Calculated properties

Within r2SCAN+rVV10, Ca5P3 (P63/mcm) is found to have a volume of the unit cell of 391.0 Å³ and a number of formula units Z of 2. Within DFT (PBE), In (Fm-3m) is found to have a volume of the unit cell (4 atoms) of 108.3 Å³.